Calculated properties

Task: estimate the SevenNet-0 (machine-learned potential) result for Co2Si-type Ni<sub>2</sub>Ge.
Answer: unit cell volume (12 atoms) 142.7 Å³ and volume per atom 11.89 Å³

Task: estimate the r²SCAN result for TiPd2 (I4/mmm).
Answer: unit cell volume (Z = 2) 91.36 Å³

Q: What does PBEsol give for monoclinic Bi<sub>2</sub>Ag<sub>3</sub> (No. 12)?
A: The unit cell volume is 225.6 Å³ and the number of formula units Z is 2.

Q: What does r²SCAN give for rhombohedral Tc<sub>2</sub>UB<sub>6</sub> (No. 166)?
A: The unit cell volume (hexagonal axes) is 256.2 Å³ and the number of atoms in the cell is 27.

Task: estimate the MACE-MPA-0 (machine-learned potential) result for Y2LuScO6 (P21/c).
Answer: unit cell volume 261.7 Å³ and number of formula units Z 2

Task: estimate the PBEsol result for Ti5V3O16 (P1).
Answer: unit cell volume 248.9 Å³, number of atoms in the cell 24 and volume per atom 10.37 Å³

Task: estimate the r²SCAN result for orthorhombic Nb<sub>3</sub>CeO<sub>9</sub> (No. 51).
Answer: unit cell volume (Z = 4) 719.7 Å³

Q: What does PBEsol give for CaTaP2 (R-3m)?
A: The unit cell volume (hexagonal axes, Z = 3) is 223.5 Å³.